Simulation summary

When Zr3Co6Ge2 (No. 229) is calculated with r2SCAN, the states at the Fermi level per eV per atom of its element (Zr 4d) is 0.85, the states at the Fermi level per eV per atom of its element (Co 3d) is 0.74, the states at the Fermi level per eV per atom of its element (Ge 4s) is 0.007 and the states at the Fermi level per eV per atom of its element (Ge 4p) is 0.22.